Within r²SCAN+rVV10 with HSE06 band edges, a film of CoSi2(110) on HgCdTe2(112) [zincblende (110)] (remark: this method failed a lab check: a barrier's change between two metals on one substrate) is found to have a ΦBn of -0.19 eV and a ΦBp of 0.62 eV. Within r²SCAN with HSE06 band edges, Ga2AsSb(110) with a Lu3Si5 overlayer (remark: this method failed a lab check: a barrier's change between two contacts on one III–V crystal; this method failed a lab check: a barrier's change between two nitrides or other such compounds on Si or Ge) is found to have a ΦBn of -0.03 eV and a ΦBp of 0.44 eV. ScZn12 on AlP(110) was studied in r²SCAN with HSE06 band edges (remark: this method failed its lab check), where its ΦBn equals 0.59 eV and its ΦBp equals 1.66 eV. a film of HfN(100) on Na4OI2(001) was studied in r²SCAN+rVV10 with HSE06 band edges (remark: this method failed a lab check: a barrier's change between two metals on one substrate), where its ΦBn equals 0.12 eV and its ΦBp equals 3.61 eV. Within r²SCAN with HSE06 band edges, ScAg on 4H-SiC(0001) (remark: this method failed its lab check) is found to have a ΦBn of 1.48 eV and a ΦBp of 1.65 eV. Si(110) with a PtTe2 overlayer was studied in r²SCAN with HSE06 band edges (remark: this method failed its lab check), where its ΦBn equals 0.61 eV and its ΦBp equals 0.51 eV. a film of LiTl(100) on ZnO(11-20) was studied in r²SCAN+rVV10 with HSE06 band edges (remark: this method failed a lab check: a barrier's change between two metals on one substrate), where its ΦBn equals -0.17 eV and its ΦBp equals 2.69 eV. Within r²SCAN with HSE06 band edges, AlGaAs2(001) with a Ti overlayer (remark: this method failed a lab check: a barrier's change between two contacts on one III–V crystal; this method failed a lab check: a barrier's change between two nitrides or other such compounds on Si or Ge) is found to have a ΦBn of 0.66 eV and a ΦBp of 1.08 eV.